First-principles data

1. monoclinic Ag<sub>2</sub>HgSnSTe<sub>3</sub> (Cm): CAM-B3LYP+SOC unit cell volume 510.8 Å³, number of formula units Z 2